ZnPt₂Ru (space group I4̄m2) by HSE03 => density of electronic states g(E) within roughly 0.2 eV on either side of the Fermi level 0.527 states/eV per atom, mean Fermi speed 2.833 10⁵ m/s
fluorite-type FeSi₂ by LDA => density of electronic states g(E) within roughly 0.2 eV on either side of the Fermi level 0.846 states/eV per atom, mean Fermi speed 4.274 10⁵ m/s